cubic HfMnF₆ in Fm3̄m, Nb at the Hf position, site fraction 1/4 | DFT (PBEsol) | net spin magnetization integrated over the cell 21 μ_B | maximum site-projected spin moment 4.364 μ_B
tetragonal AgInTe₂ (silver indium telluride) in I4̄2d, Mo at the Ag position, 25% Mo doping | HSE06+SOC (remark: doubtful: the moment doesn't fit the electron count, so bands are partly filled on this k-mesh) | net spin magnetization integrated over the cell 1.567 μ_B | maximum site-projected spin moment 1.302 μ_B | maximum absolute local orbital moment 0.028 μ_B
monoclinic HfGeO₄ (hafnium germanate) in C2/c, In at the Hf position, site fraction 1/4 | SCAN+rVV10 | net spin magnetization integrated over the cell 1 μ_B | maximum site-projected spin moment 0.091 μ_B
HfAg₂Cl₆, neutral Ag vacancy in a sheet, 36 atoms per supercell | r²SCAN+D3(BJ) | net spin magnetization integrated over the cell 1 μ_B | maximum site-projected spin moment 0.101 μ_B
rhombohedral Ni₂FeRhO₆ in R3, neutral Ni vacancy (site 1 of 2), 40 atoms per supercell | WC (remark: doubtful: the moment doesn't fit the electron count, so bands are partly filled on this k-mesh) | net spin magnetization integrated over the cell 21.13 μ_B | maximum site-projected spin moment 3.470 μ_B